Al$_2$Au$_2$Th (P4/nmm) / r²SCAN / superconducting Tc (mu* = 0.10) 0.13 K / superconducting Tc (mu* = 0.16) 0.00 K
Ag2VO2(AsO4) (P-1), Mo on As's site, in the growth that favours it most / r2SCAN with HSE06 band edges / formation energy with the Fermi level at midgap 0.59 eV
Ti10Ga3As3 (P-62m) / r²SCAN / D(E$_F$) 0.55 per eV per atom
(001)-oriented Al$_4$InAgSe$_8$ surface (C2), AlSe-terminated, with Se beneath, from the bulk band edges / HSE / surface IP 6.0 eV